Simulation summary

r2SCAN run on Ca₃Pd₆In₂ [No. 229] finished: energy above the convex hull = 19 meV atom⁻¹, cohesion energy = 3.95 eV/atom, total density of states (TDOS) at EF = 0.35 per eV per atom, band-structure Sommerfeld coefficient γ_band = 9.1 mJ/(mol K²), theoretical density = 7.11 g/cm3